First-principles data

hexagonal Sr2Rh12Sn7 in No. 174; DFT-r2SCAN; distance to the convex hull: 36 meV/atom; cohesive energy of the solid: 4.83 eV atom⁻¹; density of states at the Fermi level: 0.61 per eV per atom; bare linear specific-heat coefficient γb: 30.2 mJ/(mol K²); calculated density: 9.55 g/cm³; SOC-corrected formation energy: -0.464 eV atom⁻¹
tetragonal Ta4NbRu5 in No. 123; DFT-r2SCAN; distance to the convex hull: 60 meV/atom; cohesive energy of the solid: 7.32 eV atom⁻¹; density of states at the Fermi level: 0.75 per eV per atom; bare linear specific-heat coefficient γb: 17.7 mJ/(mol K²); calculated density: 13.88 g/cm³; SOC-corrected formation energy: -0.354 eV atom⁻¹
CaHfZrIr2 in I-4m2; DFT-r2SCAN; distance to the convex hull: 26 meV/atom; cohesive energy of the solid: 6.48 eV atom⁻¹; density of states at the Fermi level: 0.68 per eV per atom; bare linear specific-heat coefficient γb: 8.05 mJ/(mol K²); calculated density: 10.4 g/cm³; SOC-corrected formation energy: -0.802 eV atom⁻¹
tetragonal Ta2Nb2Tc in No. 139; DFT-r2SCAN; distance to the convex hull: 16 meV/atom; cohesive energy of the solid: 7.26 eV atom⁻¹; density of states at the Fermi level: 0.72 per eV per atom; bare linear specific-heat coefficient γb: 8.45 mJ/(mol K²); calculated density: 12.53 g/cm³; SOC-corrected formation energy: -0.255 eV atom⁻¹